crystal, symmetry, theory, n(O 2p) per atom summed over filled states, barycentre of the filled part of the O 2p band referenced to the valence band edge Ev [eV]
HfGe2O6, C2/c, r2SCAN meta-GGA, 5.0, -2.03